r²SCAN predicts that orthorhombic HfIrTa (Pmmn) has an energy above hull (E_hull) of 95 meV atom⁻¹, an E_coh of 7.80 eV atom⁻¹, a density of states at the Fermi energy of 0.68 per eV per atom, an unenhanced Sommerfeld coefficient γ of 4.80 mJ/(mol K²), a ρ of 16.83 g/cm3 and a ΔHf (incl. SOC) of -0.658 eV atom⁻¹.
r²SCAN predicts that orthorhombic AgAu6In (Amm2) has an energy above hull (E_hull) of 16 meV atom⁻¹, an E_coh of 3.31 eV atom⁻¹, a density of states at the Fermi energy of 0.28 per eV per atom, an unenhanced Sommerfeld coefficient γ of 5.28 mJ/(mol K²), a ρ of 16.26 g/cm3 and a ΔHf (incl. SOC) of -0.083 eV atom⁻¹.
r²SCAN+rVV10 gives monoclinic NaTa2Te4 (C2/m) an energy above hull (E_hull) of 0.0 meV atom⁻¹, an E_coh of 4.55 eV atom⁻¹, a density of states at the Fermi energy of 0.37 per eV per atom, an unenhanced Sommerfeld coefficient γ of 6.16 mJ/(mol K²), a ρ of 7.92 g/cm3 and a ΔHf (incl. SOC) of -0.576 eV atom⁻¹.
r²SCAN predicts that tetragonal B8Ga2Y5 (P4/mbm) has an energy above hull (E_hull) of 8 meV atom⁻¹, an E_coh of 5.74 eV atom⁻¹, a density of states at the Fermi energy of 0.41 per eV per atom, an unenhanced Sommerfeld coefficient γ of 14.4 mJ/(mol K²) and a ρ of 5.13 g/cm3.